DFT results

| Crystal | Symmetry | Method | E_form [eV per atom] |
|---|---|---|---|
| tetragonal HfZrMoRh | P4mm, #99 | optB86b-vdW | -0.50 |